Calculated properties

We ran DFT-r2SCAN on the tetragonal Ho2ZnSb4(110) surface (space group P-4m2) and found that its work function Φ is 4.23 eV.
When tetragonal ordered GaP0.4As0.6 (space group I-4m2) is calculated with DFT-r2SCAN, the cell volume per atom is 21.7 Å³/atom.
We ran DFT-r2SCAN on orthorhombic Fe5IrPt4 (space group Pmmm) and found that its density of states at the Fermi energy including spin-orbit interaction is 0.41 per eV per atom and its atomization energy per atom with SOC is 5.29 eV atom⁻¹.
When orthorhombic NaIn2Br3 (space group Immm) is calculated with BLYP, the hole effective mass mh* harmonically averaged over directions is 0.664 m₀, the GH is 5.06 GPa, the Hill-averaged Young's modulus is 13.52 GPa, the Poisson's ratio from the Hill-averaged bulk and shear moduli is 0.335 and the longitudinal wave velocity of the polycrystalline aggregate is 2.359 km s⁻¹.